First-principles data

[HSE] Ge₅S₃Se₆Te [P3m1]: computed band gap Eg = 0.00 eV
[r²SCAN] BeGeN₂ [Pna2₁]: main Raman peak position = 666 cm-1, strongest Raman peak area as % of total spectral area = 62, absolute Raman efficiency of the dominant peak = 450 ×10⁻⁹ per cm per sr, summed Raman efficiency ΣS_i (all peaks) = 730 ×10⁻⁹ per cm per sr, average ion-clamped dielectric constant = 4.92
[GGA-PBEsol] CrNi2Pd [P4/mmm]: a-axis length = 3.640 Å, lattice parameter c = 3.586 Å, density = 9.639 g/cm^3, ⟨dNN⟩ = 2.555 Å, mean interatomic distance between nickel and its 12 nearest neighbouring atoms = 2.561 Å
[r²SCAN] V-Au compound V₂Au [C2/m]: shortest V–V distance = 2.54 Å, nearest-neighbour bond length d(V–Au) = 2.74 Å
[GGA-PBEsol] HfTiCoIn [P4mm]: cell volume per atom = 16.8 Å3/atom
[GGA-PBEsol] B33 HfNi: cell volume per atom = 15.6 Å3/atom
[r²SCAN] La₂Rh₄SnSb₃ (lanthanum rhodium tin antimonide) [P4̄m2]: plasma energy = 3.70 eV, rms Fermi velocity ⟨v_F²⟩^(1/2) = 4.65 ×10⁵ m/s, ρ0λ product = 17.5 ×10⁻¹⁶ Ω m², smallest principal plasma frequency = 2.45 eV, highest plasma frequency ωp in any direction = 4.19 eV, product of resistivity and electron mean free path along the most favourable axis = 13.9 ×10⁻¹⁶ Ω m²
[HSE06 + spin-orbit coupling] BaAuScSe3 [P21/m]: thermopower S (undoped, T = 600 K) = -82 uV/K, thermopower S (undoped, T = 900 K) = -100 uV/K